{"compound": "Cs₃PO₃S", "space_group": "P2₁/m", "method": "r2SCAN meta-GGA", "elastic constant (C44) [GPa]": 14.5, "elastic constant (C55) [GPa]": 13.6, "elastic constant (C66) [GPa]": 10.9, "elastic constant (C15) [GPa]": 2.5, "elastic constant (C25) [GPa]": 2.8, "elastic constant (C35) [GPa]": 0.4}